Simulation summary

According to HSE06, the potassium aluminum antimonide KAlSb4 [Pnma, no. 62] has a calculated least direct gap of 0.76 eV, a calculated band gap with spin-orbit coupling of 0.68 eV, a density of 4.56 g/cm³ and an energy above competing phases of -29 meV/atom. According to r2SCAN+rVV10, CdIn2GeAs4 [I-42m, no. 121] has an electron density of states mass of 0.019 m_e, an effective density of conduction states at 300 K of 6.7e+16 per cm³, a distance to the next conduction band of 1.39 eV, a hole mass of 0.32 m_e, a hole density of states mass of 0.47 m_e and an effective density of valence states at 300 K of 8e+18 per cm³. At the r2SCAN level, TaIrPd intermetallic [Cmcm, no. 63] shows a wavelength (dip in reflectance) of 440 nm and a reflectance (dip in reflectance) of 51 %. According to r2SCAN, a random solid solution of Zr5Si2.25Ir0.75 [P63/mcm, no. 193] has a volume of 19.4 Å³/atom. According to r2SCAN, TlIn(CO3)2 [C2/c, no. 15] has a hole mass (at 3° from [101]) of 5.4 m_e, a hole mass (along b) of 7.0 m_e and a hole mass (at 11° from [10−1]) of 9.7 m_e. At the HSE06 level, LiUO2(BO3) [P21/c, no. 14] shows a calculated band gap of 3.98 eV. According to r2SCAN, the (010) surface of Nb2Te3O11 [P21212] (ending in O over Te) has a filled surface states above valence top of 0.35 eV and a tensile surface stress averaged over directions of 0.6 N/m. According to LDA, the molybdenum aluminum boride MoAlB4 [P6/mmm, no. 191] has a lowest optical phonon at the zone centre (negative if imaginary) of 142.2 cm⁻¹.